Crystal	Space group	Method	Cell volume V [Å³]	Number of formula units Z
Sn2CS	P63/mmc	PET-OMAD-S (machine-learned potential)	141.4	2